r2SCAN predicts that Zn3Mg2Sc (P4/mmm) has a density of states at the Fermi level of 0.41 per eV per atom.